According to PET-OMat-S (machine-learned potential), Ag substituting for Zn in Be2ZnTe3 in Cc (1 in 6) has a substitution energy of 0.85 eV.
According to r²SCAN+SOC, a zinc substitutional on titanium (ZnTi) in L21 TiCu2Al (1 in 8) has a substitution energy of 1.06 eV.